* monoclinic LuScMnFe3C4 in C2, monoclinic: SOGGA11 cell volume 222.0 Å³, number of atoms in the cell 20, volume per atom 11.10 Å³
* orthorhombic BiTa29N50 (bismuth tantalum nitride) in Amm2, orthorhombic: r2SCAN meta-GGA cell volume 2064 Å³, number of atoms in the cell 160
* orthorhombic Na2Be2Si3O9 in Pnma, orthorhombic: r2SCAN meta-GGA cell volume 754.6 Å³, number of formula units Z 4
* trigonal Ge6SiC in P3m1, trigonal: HSE06 hybrid DFT cell volume (Z = 1) 158.0 Å³
* tetragonal barium peroxide: SevenNet-0 (machine-learned potential) cell volume 104.3 Å³, number of formula units Z 2, volume per atom 17.38 Å³
* tetragonal KAgCrO4 (potassium silver chromium oxide) in I-4, tetragonal: vdW-DF2 cell volume 299.7 Å³, number of formula units Z 2, volume per atom 21.40 Å³
* orthorhombic Nb3AsP2 in Fdd2, orthorhombic: PET-MAD-S 1.6 (machine-learned potential) cell volume 792.0 Å³, number of atoms in the cell 48
* tetragonal Hf24SnGe7O64 in P-42m, tetragonal: r2SCAN meta-GGA cell volume 1043 Å³, number of atoms in the cell 96, volume per atom 10.86 Å³
* trigonal InGa4AlAs6 (indium gallium aluminum arsenide) in P3m1, trigonal: DFT (PBEsol) cell volume (12 atoms) 282.7 Å³
* Ru3PtPdSi5 in P4mm: MACE-MPA-0 (machine-learned potential) cell volume (Z = 1) 133.6 Å³, volume per atom 13.36 Å³
* rhombohedral Co-Ni-Al compound CoNi2Al in R-3m, rhombohedral: DFT (PBEsol) cell volume (hexagonal axes) 134.5 Å³, number of atoms in the cell 12, volume per atom 11.21 Å³
* trigonal NbTa2O6 (niobium tantalum oxide) in P-3m1, trigonal: DFT (PBE) cell volume 93.43 Å³, number of atoms in the cell 9, volume per atom 10.38 Å³
* trigonal Ba6IrO (barium iridium oxide) in P-31m, trigonal: DFT-LDA cell volume (8 atoms) 317.0 Å³
* RbCaF3 in Pnma: r2SCAN meta-GGA cell volume 349.8 Å³, number of formula units Z 4
* orthorhombic Ba-Pd-Ga-Al compound BaPd2Ga2Al in Cmcm, orthorhombic: r2SCAN meta-GGA cell volume 480.2 Å³, number of atoms in the cell 24, volume per atom 20.01 Å³
* YAl2C2 in P-3m1: r2SCAN meta-GGA cell volume (Z = 1) 64.00 Å³, volume per atom 12.80 Å³
* monoclinic Sn3S2Se in C2/c, monoclinic: DFT (PBE) cell volume (Z = 4) 618.3 Å³
* Cs2Hg2InPb in C2/m: r2SCAN meta-GGA cell volume 430.2 Å³, number of formula units Z 2
* cubic NaAu3ZrTe4 (sodium gold zirconium telluride) in P-43m, cubic: r2SCAN meta-GGA cell volume 280.3 Å³, number of atoms in the cell 9, volume per atom 31.15 Å³
* MgZnS2 in Pmmn: DFT (PBEsol) cell volume (8 atoms) 132.9 Å³
* orthorhombic Hf2SiN in Immm, orthorhombic: DFT (PBEsol) cell volume (8 atoms) 119.2 Å³
* trigonal TlCaRhI6 (thallium calcium rhodium iodide) in P312, trigonal: r2SCAN-L cell volume (Z = 1) 369.6 Å³
* 2H-copper gallium oxide: DFT-LDA cell volume 86.39 Å³, number of atoms in the cell 8
* tetragonal V-Pd compound VPd5 in I41/amd, tetragonal: r2SCAN meta-GGA cell volume (24 atoms) 352.1 Å³, volume per atom 14.67 Å³